Calculated properties

We ran r2SCAN+rVV10 on the (010) surface of PbS (Cmcm) (ending in Pb over S, from the bulk band edges) and found that its E_vac − E_CBM is 3.19 eV. In the lab, PbS (Fm-3m) shows a surface electron affinity of 4.6 eV (300 K).

When ScPt2Cu (No. 123) is calculated with DFT-r2SCAN, the real part of the dielectric function at 633 nm is -1.0 and the imaginary dielectric function ε2(633 nm) is 37.

We ran DFT-r2SCAN on tinaksite (K2NaCa2TiSi7O19(OH)) and found that its average Bader volume per K atom is 21.0 Å3, its average Bader volume per Na atom is 8.2 Å3, its average Bader volume per Ca atom is 11.8 Å3, its average Bader volume per Ti atom is 7.0 Å3, its average Bader volume per H atom is 1.4 Å3 and its average Bader volume per Si atom is 2.8 Å3.

When the CdTe (001)–Gd interface is calculated with r2SCAN with HSE06 band edges (remark: this method failed a lab check: a barrier's change between two contacts on one III–V crystal; this method failed a lab check: a barrier's change between two nitrides or other such compounds on Si or Ge; 4f levels left out), the n-type Schottky barrier is -0.145 eV and the p-type Schottky barrier is 1.39 eV.